compound  symmetry  theory  result
AlHf₃C  No. 63  r²SCAN  unit cell volume 345.8 Å³; number of atoms in the cell 20; volume per atom 17.29 Å³
Zr₂TiHfTe₈  No. 5  optB88-vdW  unit cell volume 733.8 Å³; number of formula units Z 2
LiInO  No. 123  PBEsol  unit cell volume 39.70 Å³; number of atoms in the cell 3
Hg₄SiO₄  No. 88  r2SCAN+rVV10  unit cell volume 691.2 Å³; number of atoms in the cell 36
MgGeBr₄  No. 166  r2SCAN+rVV10  unit cell volume (hexagonal axes) 500.2 Å³; number of formula units Z 3
Sn₃FeMn₂  No. 65  r²SCAN  unit cell volume (12 atoms) 232.1 Å³; volume per atom 19.34 Å³
Pd3Fe7  C2/m  r²SCAN  unit cell volume (Z = 2) 263.3 Å³
GaIrTiMg  No. 216  PET-OMAD-S (machine-learned potential)  unit cell volume 237.2 Å³; number of atoms in the cell 16
Ba2Zn(BO3)2  C2/m  r²SCAN  unit cell volume 277.6 Å³; number of atoms in the cell 22; volume per atom 12.62 Å³
Sr2Au3Si  R-3m  PET-OMat-S (machine-learned potential)  unit cell volume (hexagonal axes) 410.8 Å³; number of atoms in the cell 18
Tl-2212 (Tl2212)  -  r²SCAN  unit cell volume 459.9 Å³; number of formula units Z 2; volume per atom 15.33 Å³
Y5Si3  P63/mcm  PET-OMat (a learned potential that was trained on PBE), at its own relaxed structure and not DFT's  unit cell volume (16 atoms) 394.4 Å³; volume per atom 24.65 Å³
B₂Sb₃N₄P  No. 119  PBEsol+D3(BJ)  unit cell volume 258.3 Å³; number of formula units Z 2
FrO₈  No. 71  r²SCAN  unit cell volume 301.0 Å³; number of formula units Z 2
YLaAg₄  No. 216  mBEEF  unit cell volume 535.4 Å³; number of formula units Z 4
Os₄LaAs₁₂  No. 204  PBE  unit cell volume 643.9 Å³; number of atoms in the cell 34
SnInPd  No. 216  HSE06  unit cell volume (12 atoms) 264.9 Å³
Ti12Ga3Ge  P-6m2  r²SCAN  unit cell volume 257.4 Å³; number of atoms in the cell 16; volume per atom 16.09 Å³
cubic perovskite magnesium metatitanate  -  MACE-MPA-0 (machine-learned potential)  unit cell volume (Z = 1) 56.95 Å³
HgNSe₃  No. 12  LDA  unit cell volume (20 atoms) 409.0 Å³; volume per atom 20.45 Å³
Hf2Zn  I4/mmm  PBEsol  unit cell volume 114.3 Å³; number of atoms in the cell 6
SnCu₂Cl₆  No. 146  r2SCAN+D3(BJ)  unit cell volume (hexagonal axes, Z = 3) 617.4 Å³
NaK₃Te₂O₈  No. 164  SevenNet-0+D3(BJ) (machine-learned potential)  unit cell volume 246.3 Å³; number of formula units Z 1
OsTi₂LaK₂O₉  No. 164  r2SCAN+U  unit cell volume (Z = 1) 179.6 Å³